With GGA-PBEsol, we obtain for Hf2ZrTiN4 [P4mm] a C33 of 597.4 GPa, a C44 of 129.5 GPa, a VRH Poisson's ratio of 0.247, a speed of sound (longitudinal, polycrystalline) of 6.952 km/s, a S-wave velocity of the polycrystalline material of 4.027 km/s and a θD from elastic constants of 597.0 K.